| compound | symmetry | case | method | remark | result |
|---|---|---|---|---|---|
| Cd3S4Zn | P-43m | hole self-trapping | r2SCAN meta-GGA | no self-trapped carrier was found | trapping energy 0.00 eV |
| BeCMg | P4/nmm | (001) face | r2SCAN+rVV10 | - | surface energy 1.14 J/m2 |